Ziman's formula (on r2SCAN's electron-phonon coupling, with PBEsol's spin-orbit correction) predicts that ZrTiIr in I4mm (spin-orbit: if heavy) has a relative temperature coefficient of the electron-phonon resistivity, d(ln ρ)/dT, at room temperature of 0.369 % per K.